Simulation summary

## Sc3AgGa2 (space group P4/mmm)
r2SCAN results
ε″ (interband, 0.5 eV): 31
ε″ (interband, 0.75 eV): 32
ε″ (interband, 1 eV): 35
ε″ (interband, 1.25 eV): 34
ε″ (interband, 1.5 eV): 28
ε″ (interband, 2 eV): 23

## wolframite-type InVO4
r2SCAN results
hull distance: 57 meV per atom
energy of cohesion: 5.30 eV/atom
ρ: 5.79 g/cm^3
experiment: InVO4 (phase not stated): density = 4.61 g/cm³ (crystalline phase)

## amorphous Hf0.56Ba0.44O1.56
r2SCAN results
remark: a learned potential made the glass
static dielectric constant ε0: 15.174

## GeH on MoSi2N4
r2SCAN+rVV10 results
interlayer binding energy per unit area: 11.11 meV/Å^2
interlayer distance d: 2.602 Å
interface dipole barrier: 0.075 eV

## Y3Pd5 (space group Cmcm)
r2SCAN results
width of the hyperbolic region: 0.00 eV
mean interband ε″ (800–2500 nm): 33

## Ta2Te (space group P4/nmm)
r2SCAN+D4 results
magnetic moment: 0.00 μ_B/atom

## ScRhSn (space group P-62m)
r2SCAN results
Sc 3d partial density of states at the Fermi level per eV per Sc atom: 0.49
Rh 4d partial density of states at the Fermi level per eV per Rh atom: 0.52
Sn 5s partial density of states at the Fermi level per eV per Sn atom: 0.015
Sn 5p partial density of states at the Fermi level per eV per Sn atom: 0.44

## SrCa3Lu8O16 (space group P-4m2), (110) surface
r2SCAN results
surface energy: 1.20 J/m²

## monoclinic GeP, germanium-site vacancy, Wyckoff 4i, x = 0.25, y = 0, z = 0.71, growth conditions giving the defect its lowest formation energy
r2SCAN+rVV10 with HSE06 band edges results
remark: further charges may be stable
ΔEf(q = -1) with the Fermi energy at the VBM: 1.60 eV
ΔEf(q = -2) with the Fermi energy at the VBM: 2.32 eV

## InF3(0001) on trigonal La2O3(0001)
r2SCAN+rVV10 with HSE06 band edges results
band offset VBM(InF3) − VBM(La2O3): -3.99 eV
band offset CBM(InF3) − CBM(La2O3): -2.83 eV

## MgBr2·4H2O (space group P21/c)
HSE06 results
calculated electronic band gap: 5.89 eV

## In2Ti2O7 (space group C2/m), neutral titanium-site vacancy, titanium chemical potential at its upper limit
r2SCAN results
E_f: 13.78 eV

## C8H22MnSi2 (space group P-1)
r2SCAN+rVV10 results
stiffness matrix element C24: -0.7 GPa
stiffness matrix element C25: -1.0 GPa
stiffness matrix element C26: -0.1 GPa
stiffness matrix element C34: -1.6 GPa
stiffness matrix element C35: 0.7 GPa
stiffness matrix element C36: -0.3 GPa

## ZnTeO3 (space group Pnma)
r2SCAN results
shortest Te–O bond length: 1.89 Å
shortest Zn–O bond length: 2.04 Å

## AuIn2 (space group R-3m)
RPA@r2SCAN results
remark: doubtful: it includes the strain energy of another functional's geometry
E_form: -0.06 eV/atom
experiment: AuIn2 (Fm-3m): formation enthalpy = -18 kcal/mol (298.15 K)

## CaScAl6 (space group P4/mmm)
BLYP results
DOS within ~0.2 eV of EF: 0.350 states/eV per atom

## ThGe(100)/ferroelectric orthorhombic HfO2(100) interface
r2SCAN+rVV10 results
remark: this method failed a lab check: work of separation
W_sep: 1.51 J/m²

## TaRhAu2 (space group I-4m2)
r2SCAN results
E_form: -0.22 eV/atom

## Zr2InC MAX phase
HSE06 + spin-orbit coupling results
thermoelectric power of the undoped crystal at room temperature: -1 uV/K
thermoelectric power of the undoped crystal at 600 K: 2 uV/K
thermoelectric power of the undoped crystal at 900 K: 7 uV/K

## ScIrF6 (space group R-3)
HSE06 results
calculated electronic band gap: 4.24 eV

## Ruddlesden–Popper Sr3Sn2O7 (space group Cmc21)
r2SCANh results
E_form: -2.57 eV/atom

## film of Nb(110) on TaN(10−10) (tungsten carbide type)
r2SCAN+rVV10 results
remark: this method failed its lab check
W_sep: 3.85 J/m²
Wad (capped at 2γ_metal): 3.85 J/m²
Young contact angle θY: 56 deg

## BaNb2O3(PO4)2 (space group R-3c), (0001) surface plane, top layer a half-occupied layer of Ba, then O
r2SCAN results
surface energy: 0.62 J/m²

## YAB (YAl3(BO3)4) (space group R32)
r2SCAN results
average atomic basin volume of yttrium from Bader analysis: 12.4 Å3
average atomic basin volume of aluminum from Bader analysis: 3.2 Å3
average atomic basin volume of boron from Bader analysis: 1.4 Å3
average atomic basin volume of oxygen from Bader analysis: 12.7 Å3